Calculated properties

[r2SCAN meta-GGA] Sr2ZnSn2OS6 in P-42_1m, #113: conventional cell volume (24 atoms) = 599.5 Å³
[DFT (PBE)] Al4NAs3 in Cmmm, #65: conventional cell volume (Z = 2) = 260.3 Å³, volume per atom = 16.27 Å³
[DFT (PBEsol)] NbPSe in P4/nmm: conventional cell volume = 105.6 Å³, number of atoms in the cell = 6
[HSE06 hybrid DFT] titanium monosilicide (TiSi) in Cmmm, #65: conventional cell volume = 57.47 Å³, number of atoms in the cell = 4
[PET-OMat-S (machine-learned potential)] Cu8O2SeS in F-43m, #216: conventional cell volume = 811.0 Å³, number of formula units Z = 4
[DFT (PBEsol)] Ge2SiN4 in I-42d, #122: conventional cell volume = 300.1 Å³, number of atoms in the cell = 28
[r2SCAN meta-GGA] Ag5PTe2S4 in Amm2, #38: conventional cell volume (Z = 2) = 554.9 Å³
[DFT (PBE)] rock-salt hafnium nitride: conventional cell volume (8 atoms) = 93.83 Å³
[r2SCAN+D4] lutetium oxychloride (LuOCl) in R-3m, #166: conventional cell volume (hexagonal axes, 18 atoms) = 330.1 Å³
[MEAM (force field)] Mn3Fe6Co4Ni2 in P-1, #2: conventional cell volume (Z = 1) = 174.4 Å³
[r2SCAN meta-GGA] Pt7B3 in P6_3mc, #186: conventional cell volume (Z = 2) = 259.8 Å³
[r2SCAN meta-GGA] Cs2SnP4O13 in P-1, #2: conventional cell volume (Z = 2) = 654.0 Å³